LiNbRhIn (F-43m) by rSCAN -> unit cell volume (16 atoms) 251.7 Å³
Sc2PH2 (P-3m1) by r2SCAN -> unit cell volume 65.55 Å³, number of formula units Z 1
Fr2Pt2Br3Cl3 (R-3m) by r2SCAN -> unit cell volume (hexagonal axes) 831.8 Å³, number of atoms in the cell 30
(Cl₂O₂)(BrCl)₂ (C2, monoclinic) by r²SCAN+D3 -> unit-cell volume 446.4 Å³, number of atoms in the cell 16
Sn₃GeTe₄ (Cmmm, orthorhombic) by PBEsol -> volume of the conventional unit cell (16 atoms) 472.6 Å³, volume per atom 29.54 Å³
Zr₂AgIn (Pmm2, orthorhombic) by PBEsol -> conventional cell volume 81.08 Å³, number of formula units Z 1
K₃NaZn₂Se₄ (Cm, monoclinic) by PET-MAD-S 1.6 (machine-learned potential) -> unit-cell volume 561.6 Å³, number of formula units Z 2, volume per atom 28.08 Å³
Sr₄S₃ (R3̄m, rhombohedral) by PBEsol -> unit cell volume (hexagonal axes, 21 atoms) 638.0 Å³